r2SCAN run on Cs2S5O16 (space group P21) finished: electrons per atom (filled shells, Cs 5p) = 6.0, band centre from the valence band top (filled shells, Cs 5p) = -5.06 eV, electrons per atom (filled shells, S 3p) = 1.4, band centre from the valence band top (filled shells, S 3p) = -6.07 eV, electrons per atom (filled shells, O 2p) = 4.7, band centre from the valence band top (filled shells, O 2p) = -2.94 eV
HSE06 run on phosphophyllite (Zn2Fe(PO4)2·4H2O) finished: theoretical band gap = 3.68 eV